We ran r²SCAN+U on Fe<sub>4</sub>Sr<sub>4</sub>O<sub>11</sub> (space group Cmmm, #65) and found that its net magnetic moment is 0.00 μB/formula unit.

When Cu<sub>2</sub>NiCo (space group P4mm, #99) is calculated with RPBE (remark: another spin order may be lower), the magnetic moment is 2.15 μB/formula unit.

When CrCoCs<sub>2</sub>O<sub>4</sub> (space group I-4, #82) is calculated with r²SCAN+rVV10, the net moment per formula unit is 1.00 μB.

We ran PBEsol on TiAlKO<sub>4</sub> (space group Pnn2, #34) and found that its total magnetic moment per formula unit is 0.00 μB.